Computed values

| formula | space group | method | modulus of rigidity (G) [GPa] | tensile modulus [GPa] |
|---|---|---|---|---|
| monoclinic NaRe3O2N4 | #15 | r2SCAN | 56 | 144 |
| Ni2VGa | Fm-3m | PBE | 35 | 100 |